Computed values

At the r2SCAN+rVV10 level, Rb3NpPu2Te6 (space group C2/m) shows a magnitude of m<sub>s</sub>(Np) with SOC of 3.70 Bohr magnetons and a magnitude of m<sub>s</sub>(Pu) with SOC of 4.80 Bohr magnetons.
At the r2SCAN meta-GGA level, Ag6PbF12 (space group R-3) shows a magnitude of m<sub>s</sub>(Ag) with SOC of 0.22 Bohr magnetons and a net μ<sub>spin</sub> (SOC) of 1.94 μB per formula unit.
According to r2SCAN meta-GGA, orthorhombic CuPd<sub>14</sub>Pt (space group Amm2, No. 38) has a magnitude of m<sub>s</sub>(Pt) with SOC of 0.36 Bohr magnetons and a net μ<sub>spin</sub> (SOC) of 5.08 μB per formula unit.
According to r2SCAN meta-GGA, orthorhombic AuMnPd<sub>4</sub> (space group Cmmm, No. 65) has a magnitude of m<sub>s</sub>(Mn) with SOC of 4.24 Bohr magnetons.
At the r2SCAN meta-GGA level, monoclinic LiNa<sub>4</sub>O<sub>6</sub>Os (space group C2/m, No. 12) shows a magnitude of m<sub>s</sub>(Os) with SOC of 0.37 Bohr magnetons.
According to r2SCAN+rVV10, monoclinic EuGd<sub>2</sub>Te<sub>4</sub> (space group P2/m, No. 10) has a magnitude of m<sub>s</sub>(Eu) with SOC of 6.80 Bohr magnetons, a magnitude of m<sub>s</sub>(Gd) with SOC of 7.02 Bohr magnetons and a net μ<sub>spin</sub> (SOC) of 20.93 μB per formula unit.
At the r2SCAN+U level, double perovskite FeLaNaO<sub>6</sub>W shows a magnitude of m<sub>s</sub>(Fe) with SOC of 3.42 Bohr magnetons.
At the r2SCAN+rVV10 level, Rb2CaPaTe4 (space group P2/m, monoclinic) shows a magnitude of m<sub>s</sub>(Pa) with SOC of 0.97 Bohr magnetons.
At the r2SCAN meta-GGA level, rhombohedral Fe<sub>8</sub>Hf<sub>3</sub>Ir (space group R3m, No. 160) shows a magnitude of m<sub>s</sub>(Ir) with SOC of 0.79 Bohr magnetons and a net μ<sub>spin</sub> (SOC) of 18.07 μB per formula unit.
At the r2SCAN+U level, orthorhombic Mn<sub>2</sub>O<sub>8</sub>OsPb (space group Cmmm, No. 65) shows a magnitude of m<sub>s</sub>(Mn) with SOC of 3.23 Bohr magnetons and a magnitude of m<sub>s</sub>(Os) with SOC of 0.30 Bohr magnetons.
According to r2SCAN meta-GGA, orthorhombic FeIrRuW (space group Pmmm, No. 47) has a magnitude of m<sub>s</sub>(Fe) with SOC of 2.63 Bohr magnetons.
At the r2SCAN+U level, monoclinic CrO<sub>6</sub>PaTa (space group C2/c, No. 15) shows a magnitude of m<sub>s</sub>(Cr) with SOC of 3.15 Bohr magnetons and a net μ<sub>spin</sub> (SOC) of 4.00 μB per formula unit.
At the r2SCAN+U level, triclinic Ca<sub>2</sub>FeO<sub>6</sub>Te (space group P-1, No. 2) shows a magnitude of m<sub>s</sub>(Fe) with SOC of 3.40 Bohr magnetons.
At the r2SCAN meta-GGA level, Sc6FeTe2 (space group P-62m) shows a magnitude of m<sub>s</sub>(Fe) with SOC of 2.38 Bohr magnetons and a net μ<sub>spin</sub> (SOC) of 2.04 μB per formula unit.
According to r2SCAN+rVV10, rhombohedral GdTe<sub>2</sub>Tl (space group R-3m, No. 166) has a magnitude of m<sub>s</sub>(Gd) with SOC of 7.00 Bohr magnetons.
At the r2SCAN+U level, F6 Rb2 U1 (space group Immm) shows a magnitude of m<sub>s</sub>(U) with SOC of 1.59 Bohr magnetons and a net μ<sub>spin</sub> (SOC) of 1.91 μB per formula unit.